DFT results

| formula | symmetry | method | result |
|---|---|---|---|
| CaNiZn11 | C2/m | r2SCAN | 3d-projected electron count per Ni site in the occupied bands 9.1; band center ε_3d − E_F of occupied Ni states -1.85 eV; 3d-projected electron count per Zn site in the occupied bands 10; band center ε_3d − E_F of occupied Zn states -7.70 eV |
| Rh5Ga4Sn | P4/mmm | r2SCAN | 5s-projected electron count per Sn site in the occupied bands 1.2; band center ε_5s − E_F of occupied Sn states -8.79 eV; 5p-projected electron count per Sn site in the occupied bands 2.5; band center ε_5p − E_F of occupied Sn states -4.96 eV |
| LaY6Sc2 | P-62m | r2SCAN | 3d-projected electron count per Sc site in the occupied bands 1.7; band center ε_3d − E_F of occupied Sc states -0.72 eV |
| YbCoIn5 | P4/mmm | r2SCAN | 5s-projected electron count per In site in the occupied bands 1.0; band center ε_5s − E_F of occupied In states -5.66 eV; 5p-projected electron count per In site in the occupied bands 2.0; band center ε_5p − E_F of occupied In states -3.23 eV |
| VMnFe | P3m1 | r2SCAN | 3d-projected electron count per V site in the occupied bands 3.9; band center ε_3d − E_F of occupied V states -2.19 eV; 3d-projected electron count per Mn site in the occupied bands 5.9; band center ε_3d − E_F of occupied Mn states -2.25 eV; 3d-projected electron count per Fe site in the occupied bands 6.8; band center ε_3d − E_F of occupied Fe states -2.48 eV |
| ordered Hg0.5Zn0.5S2C2N2 | I-4 | r2SCAN | 2p-projected electron count per N site in the occupied bands 3.8; centroid of the occupied N 2p PDOS (E_VBM = 0) -3.72 eV; 3p-projected electron count per S site in the occupied bands 4.3; centroid of the occupied S 3p PDOS (E_VBM = 0) -2.17 eV |
| La9In2Ga | P4/mmm | r2SCAN | 5d-projected electron count per La site in the occupied bands 2.3; band center ε_5d − E_F of occupied La states -1.05 eV; 4f-projected electron count per La site in the occupied bands 0.1; band center ε_4f − E_F of occupied La states -0.75 eV; 5s-projected electron count per In site in the occupied bands 1.2; band center ε_5s − E_F of occupied In states -5.16 eV |
| Bi3Ga5O12 | Ia-3d | r2SCAN | 4p-projected electron count per Ga site in the occupied bands 0.7; centroid of the occupied Ga 4p PDOS (E_VBM = 0) -4.09 eV; 2p-projected electron count per O site in the occupied bands 5.0; centroid of the occupied O 2p PDOS (E_VBM = 0) -2.88 eV |
| Nb12VSn3 | Pmmm | r2SCAN | 5p-projected electron count per Sn site in the occupied bands 2.8; band center ε_5p − E_F of occupied Sn states -3.23 eV |
| KCaBiF6 | P-6 | r2SCAN | 3p-projected electron count per K site in the occupied bands 6.0; centroid of the occupied K 3p PDOS (E_VBM = 0) -10.15 eV; 6s-projected electron count per Bi site in the occupied bands 1.9; centroid of the occupied Bi 6s PDOS (E_VBM = 0) -6.89 eV; 6p-projected electron count per Bi site in the occupied bands 1.0; centroid of the occupied Bi 6p PDOS (E_VBM = 0) -3.66 eV |
| YScAu | Pnma | r2SCAN | 4d-projected electron count per Y site in the occupied bands 2.1; band center ε_4d − E_F of occupied Y states -1.74 eV; 3d-projected electron count per Sc site in the occupied bands 1.9; band center ε_3d − E_F of occupied Sc states -1.53 eV; 5d-projected electron count per Au site in the occupied bands 9.5; band center ε_5d − E_F of occupied Au states -5.21 eV |
| Ac(SeO3)Cl | Pnma | r2SCAN | 3p-projected electron count per Cl site in the occupied bands 5.4; centroid of the occupied Cl 3p PDOS (E_VBM = 0) -1.08 eV; 2p-projected electron count per O site in the occupied bands 4.7; centroid of the occupied O 2p PDOS (E_VBM = 0) -2.13 eV |
| CaAg2Al5 | Immm | r2SCAN | 4d-projected electron count per Ag site in the occupied bands 9.7; band center ε_4d − E_F of occupied Ag states -6.32 eV; 3p-projected electron count per Al site in the occupied bands 2.4; band center ε_3p − E_F of occupied Al states -3.61 eV |
| Zn5Ga | Cmmm | r2SCAN | 3d-projected electron count per Zn site in the occupied bands 10; band center ε_3d − E_F of occupied Zn states -7.89 eV; 4s-projected electron count per Ga site in the occupied bands 1.7; band center ε_4s − E_F of occupied Ga states -6.61 eV; 4p-projected electron count per Ga site in the occupied bands 3.4; band center ε_4p − E_F of occupied Ga states -4.07 eV |
| Y2PdSn | P21/m | r2SCAN | 4d-projected electron count per Y site in the occupied bands 1.9; band center ε_4d − E_F of occupied Y states -2.08 eV; 4d-projected electron count per Pd site in the occupied bands 9.3; band center ε_4d − E_F of occupied Pd states -3.36 eV; 5s-projected electron count per Sn site in the occupied bands 1.4; band center ε_5s − E_F of occupied Sn states -7.61 eV |
| Mg3Pd12Sb | P4/mmm | r2SCAN | 4d-projected electron count per Pd site in the occupied bands 9.4; band center ε_4d − E_F of occupied Pd states -2.62 eV; 5s-projected electron count per Sb site in the occupied bands 1.6; band center ε_5s − E_F of occupied Sb states -9.63 eV; 5p-projected electron count per Sb site in the occupied bands 3.0; band center ε_5p − E_F of occupied Sb states -4.89 eV |
| BaBePuN3 | P21/m | r2SCAN | 5p-projected electron count per Ba site in the occupied bands 5.9; band center ε_5p − E_F of occupied Ba states -13.03 eV; 6d-projected electron count per Pu site in the occupied bands 1.7; band center ε_6d − E_F of occupied Pu states -3.40 eV; 5f-projected electron count per Pu site in the occupied bands 4.9; band center ε_5f − E_F of occupied Pu states -1.61 eV |
| Yb3GaC | Pm-3m | r2SCAN | 5d-projected electron count per Yb site in the occupied bands 1.7; 4f-projected electron count per Yb site in the occupied bands 13.5; band center ε_4f − E_F of occupied Yb states -0.70 eV; 4s-projected electron count per Ga site in the occupied bands 1.0; band center ε_4s − E_F of occupied Ga states -5.68 eV; 4p-projected electron count per Ga site in the occupied bands 2.2 |
| FrAsBrF3 | C2/m | r2SCAN | 4s-projected electron count per As site in the occupied bands 1.6; centroid of the occupied As 4s PDOS (E_VBM = 0) -7.90 eV; 4p-projected electron count per As site in the occupied bands 1.4; centroid of the occupied As 4p PDOS (E_VBM = 0) -5.02 eV; 4p-projected electron count per Br site in the occupied bands 5.6; centroid of the occupied Br 4p PDOS (E_VBM = 0) -0.73 eV |
| CrNi7 | P-6m2 | r2SCAN | 3d-projected electron count per Cr site in the occupied bands 5.2; band center ε_3d − E_F of occupied Cr states -2.00 eV; 3d-projected electron count per Ni site in the occupied bands 8.8; band center ε_3d − E_F of occupied Ni states -2.33 eV |
| Y2TiInN | P4/mmm | r2SCAN | 4d-projected electron count per Y site in the occupied bands 2.0; band center ε_4d − E_F of occupied Y states -2.29 eV; 3d-projected electron count per Ti site in the occupied bands 2.6; band center ε_3d − E_F of occupied Ti states -1.73 eV; 5s-projected electron count per In site in the occupied bands 1.1; band center ε_5s − E_F of occupied In states -6.00 eV |
| Pd7SnAs2 | I4/mmm | r2SCAN | 4d-projected electron count per Pd site in the occupied bands 9.2; band center ε_4d − E_F of occupied Pd states -3.33 eV; 5s-projected electron count per Sn site in the occupied bands 1.4; band center ε_5s − E_F of occupied Sn states -8.10 eV; 5p-projected electron count per Sn site in the occupied bands 2.5; band center ε_5p − E_F of occupied Sn states -4.23 eV |
| Sc2Cr2Ge2C | I4/mmm | r2SCAN | 3d-projected electron count per Sc site in the occupied bands 1.8; band center ε_3d − E_F of occupied Sc states -2.27 eV; 3d-projected electron count per Cr site in the occupied bands 5.0; band center ε_3d − E_F of occupied Cr states -2.53 eV; 4s-projected electron count per Ge site in the occupied bands 1.4; band center ε_4s − E_F of occupied Ge states -9.05 eV |
| InGeF7 | P21 | r2SCAN | 4p-projected electron count per Ge site in the occupied bands 0.7; centroid of the occupied Ge 4p PDOS (E_VBM = 0) -4.12 eV; 2p-projected electron count per F site in the occupied bands 5.6; centroid of the occupied F 2p PDOS (E_VBM = 0) -1.88 eV |